Computed values

1. Ta2Pb in Cmcm: HSE06 (remark: without LO-TO splitting) highest-frequency Γ mode without LO–TO splitting 172 cm-1
2. Ir$_{2}$FeMo in P4/mmm, no. 123, uniaxial strain ∥ [001]: -1.2%: r²SCAN+SOC cell volume per atom 13.4 Å^3/atom
3. PbSb2O6-type CaSb$_{2}$O$_{6}$, Ca-on-Sb antisite defect: r²SCAN with HSE06 band edges zero-phonon energy for electron capture at a centre of charge -2 1.46 eV, relaxation energy for electron capture in charge state -2 1.10 eV, avg. phonon energy (e⁻ capture at q = -2) 52 meV, S (Huang–Rhys, lower bound) for e⁻ capture at q = -2 21.0, classical NMP barrier (e⁻ capture, initial charge state -2) 0.03 eV
4. YAlO3 in R-3c, electrons: HSE06 + spin-orbit coupling highest power factor normalised by the relaxation time at room temperature 13 ×10¹⁰ W/(m K² s), highest power factor normalised by the relaxation time at 600 K 31 ×10¹⁰ W/(m K² s), highest power factor normalised by the relaxation time at 900 K 55 ×10¹⁰ W/(m K² s)
5. Y5Ge2O12 in C2/m, (11-1) surface: r2SCAN E$_{vac}$ − E$_{F}$ 5.91 eV
6. Zr$_{5}$AsP$_{4}$ in Immm, no. 71: r2SCAN ε′(633 nm) -0.32, imaginary permittivity ε″ at 633 nm 7.8
7. AlInO$_{3}$ in P6$_{3}$/mmc, no. 194: r2SCAN calculated density 5.80 g/cm³, energy above the lowest-energy combination of other phases 32 meV per atom, cohesion energy 5.45 eV/atom
8. La$_{3}$BO$_{3}$N$_{2}$ in Pnma, no. 62, (1 0 0) surface, O-terminated, with O and O beneath: r2SCAN half the trace of the surface stress tensor (tensile positive) 1.9 N/m